First-principles data

[r2SCAN meta-GGA] AlB2-type CaSi2: conventional cell volume (3 atoms) = 61.11 Å³
[DFT (PBE)] cubic PbTiO3 (Pm-3m): unit cell volume (Z = 1) = 62.51 Å³
[r2SCAN meta-GGA] cubic RbF3 (P213): unit cell volume = 316.3 Å³, number of atoms in the cell = 16
[r2SCAN+rVV10] K2Cu2Br7 (C2/m): volume of the conventional unit cell (Z = 2) = 608.1 Å³
[r2SCAN meta-GGA] hexagonal Ti3Ta3Mn6Ge5Si (P-62m): unit cell volume (Z = 1) = 268.9 Å³, volume per atom = 14.94 Å³
[optB88-vdW] tetragonal BaGaGeF (P4/nmm): unit cell volume = 179.3 Å³, number of atoms in the cell = 8
[HSE06 hybrid DFT] orthorhombic HfWSi (Fmmm): cell volume V = 384.7 Å³, number of atoms in the cell = 24
[r2SCANh] rhombohedral Sn2TaNb(PO4)6 (R3): unit cell volume (hexagonal axes) = 1432 Å³, number of formula units Z = 3
[r2SCAN meta-GGA] monoclinic CsNb9Se18 (C2/m): conventional cell volume = 1875 Å³, number of atoms in the cell = 56
[WC] Ca3PbH2 (Cmcm): cell volume = 519.5 Å³, number of formula units Z = 4
[DFT-LDA] orthorhombic In2GaAlAs2P2 (Pmm2): unit cell volume = 375.2 Å³, number of formula units Z = 2, volume per atom = 23.45 Å³
[r2SCANh] monoclinic Mg13BeSn13SiP28 (C2): volume of the conventional unit cell (Z = 2) = 2705 Å³
[r2SCAN meta-GGA] rhombohedral ZnAl4 (R-3m): cell volume (hexagonal axes) = 469.2 Å³, number of formula units Z = 6, volume per atom = 15.64 Å³
[r2SCAN meta-GGA] tetragonal La3Co4Si4I (I-4m2): unit cell volume = 495.6 Å³, number of formula units Z = 2
[DFT-LDA] cubic WMoPtAl (F-43m): unit-cell volume (16 atoms) = 236.1 Å³
[MACE-MPA-0 (machine-learned potential)] hexagonal Mn2Fe5Co (P-6m2): unit cell volume = 84.88 Å³, number of atoms in the cell = 8